Formula; Symmetry; System; Theory; Remark; Result
CsCl-type AlRu; -; dilute limit of S doping; r²SCAN; "it replaces Al; with a chemical potential of -1.42 eV for the replaced atom"; enthalpy of solution from the pure element -0.14 eV
Y5Si4; Pnma, no. 62; dilute limit of As doping; r²SCAN; "it replaces Si; with a chemical potential of -1.37 eV for the replaced atom"; enthalpy of solution from the pure element -2.54 eV
Bi8Se9; R-3m, no. 166; dilute F_Se center; r2SCAN+rVV10; with a chemical potential of -0.73 eV for the replaced atom; enthalpy of solution from the pure element -2.31 eV
Al7Co2Mn2; C2/m, no. 12; dilute limit of Ru doping; r²SCAN; "it replaces Co; with a chemical potential of -1.03 eV for the replaced atom"; enthalpy of solution from the pure element -1.68 eV
Fe5Si3; P63/mcm, no. 193; dilute limit of Cu doping; r²SCAN; "it replaces Fe; with a chemical potential of -0.16 eV for the replaced atom"; enthalpy of solution from the pure element 0.14 eV
ZrSi2; Cmcm, no. 63; dilute limit of Ca doping; r²SCAN; "it replaces Zr; with a chemical potential of -1.97 eV for the replaced atom"; enthalpy of solution from the pure element -0.22 eV
TaN; P-62m; dilute Sb solute; r²SCAN; "it replaces Ta; with a chemical potential of -1.69 eV for the replaced atom"; enthalpy of solution from the pure element 3.12 eV
CoRu7; P-6m2; dilute Si solute; r²SCAN; "it replaces Ru; with a chemical potential of 0.0 eV for the replaced atom"; enthalpy of solution from the pure element -0.79 eV
La2Ni2In; Pbam; dilute Al solute; r²SCAN; "it replaces In; with a chemical potential of -1.18 eV for the replaced atom"; enthalpy of solution from the pure element -0.73 eV
TaSiAs; P4/nmm; dilute Sb solute; r²SCAN; "it replaces As; with a chemical potential of -0.48 eV for the replaced atom"; enthalpy of solution from the pure element 0.51 eV
Cu6YO8; Fm-3m, no. 225; dilute limit of Al doping; r²SCAN; "it replaces Y; with a chemical potential of -8.09 eV for the replaced atom"; enthalpy of solution from the pure element -5.18 eV
MnLaSi2; Cmcm, no. 63; dilute limit of Mo doping; r²SCAN; "it replaces Mn; with a chemical potential of -0.53 eV for the replaced atom"; enthalpy of solution from the pure element -0.21 eV
AlLaGe; I41md, no. 109; dilute limit of Bi doping; r²SCAN; "it replaces Ge; with a chemical potential of -1.18 eV for the replaced atom"; enthalpy of solution from the pure element 0.09 eV
α-Zr; -; dilute limit of Co doping; r²SCAN; it replaces Zr; "enthalpy of solution from the pure element 1.12 eV; E_sol at the solubility limit 1.76 eV; solute-induced volume change -13.5 Å³ per solute atom; impurity magnetic moment 2.0 μB"
Bi2In2Y5; Cmce, no. 64; dilute limit of Zr doping; r2SCAN+rVV10; "it replaces Y; with a chemical potential of -0.63 eV for the replaced atom"; enthalpy of solution from the pure element 0.02 eV
NiTi5Sb3; P63/mcm, no. 193; dilute limit of Rh doping; r²SCAN; "it replaces Ni; with a chemical potential of -0.71 eV for the replaced atom"; enthalpy of solution from the pure element -0.88 eV
zinc-blende HgTe; -; dilute limit of Sr doping; r2SCAN+rVV10; "it replaces Hg; with a chemical potential of -0.32 eV for the replaced atom"; enthalpy of solution from the pure element -2.71 eV
RuCo; Pmma, no. 51; dilute limit of Mn doping; r²SCAN; "it replaces Co; with a chemical potential of 0.0 eV for the replaced atom"; enthalpy of solution from the pure element -0.40 eV
MnPt; P4/mmm; dilute Se solute; r²SCAN; "it replaces Pt; with a chemical potential of -1.32 eV for the replaced atom"; enthalpy of solution from the pure element 1.79 eV
δ-AuSn; P63/mmc; dilute Ba solute; r²SCAN; "it replaces Sn; with a chemical potential of -0.26 eV for the replaced atom"; enthalpy of solution from the pure element -1.07 eV
MoTi5N6; C2/m, no. 12; dilute limit of Ca doping; r²SCAN; "it replaces Ti; with a chemical potential of -2.8 eV for the replaced atom"; enthalpy of solution from the pure element -1.11 eV
Hf3Cu4Si2; P-62m; dilute P solute; r²SCAN; "it replaces Si; with a chemical potential of -1.57 eV for the replaced atom"; enthalpy of solution from the pure element -2.29 eV
C15 Co2Ti; Fd-3m, no. 227; dilute limit of Ni doping; r²SCAN; "it replaces Ti; with a chemical potential of -0.82 eV for the replaced atom"; enthalpy of solution from the pure element -0.33 eV
Ti3InN; Pm-3m; dilute Te solute; r²SCAN; "it replaces In; with a chemical potential of -0.47 eV for the replaced atom"; enthalpy of solution from the pure element 0.58 eV